Simulation summary

Q: What does r2SCAN give for YZrP2 (No. 166)?
A: The energy above hull is 17 meV/atom, the cohesive energy is 5.84 eV/atom, the states at Fermi level is 0.39 per eV per atom, the unenhanced Sommerfeld coefficient is 3.68 mJ/(mol K²) and the density is 4.92 g/cm³.